Calculated properties

NbV5Ga2 (Pbam)
functional: r2SCAN meta-GGA
energy above hull: 87 meV/atom
cohesive energy: 4.63 eV/atom
states at Fermi level: 0.77 per eV per atom
unenhanced Sommerfeld coefficient: 14.64 mJ/(mol K²)
density: 7.18 g/cm³